Calculated properties

According to r2SCAN, Zr5AgSb3 (P6_3/mcm, #193) has a zero-point volume expansion of 0.31 % of volume, a 300 K volume of 21.66 Å³ per atom, a theoretical density at a temperature of 300 K of 7.92 g/cm³, a static bulk modulus of 120 GPa, a bulk modulus K at T = 0 K of 119 GPa and a bulk modulus K at T = 300 K of 116 GPa.
Measurements on Ni3Si (Pm-3m) find a density of 7.905 g/cm³ (Cu3Au type). According to r2SCAN, L12 Ni3Si has a zero-point volume expansion of 0.60 % of volume, a 300 K volume of 10.52 Å³ per atom, a theoretical density at a temperature of 300 K of 8.05 g/cm³, a static bulk modulus of 240 GPa, a bulk modulus K at T = 0 K of 234 GPa and a bulk modulus K at T = 300 K of 228 GPa.